Task: estimate the r²SCAN, with independent particles result for Sr2PtGa in R3m, no. 160.
Answer: extinction coefficient k of the film at 248 nm 1.20 and real part of the film's complex refractive index at 248 nm 1.30